Calculated properties

HSE06 with spin–orbit coupling gives AgGa5Se4S4 (P-42m, #111) an undoped Seebeck coefficient at 900 K in the density-of-states scattering model of -800 μV/K.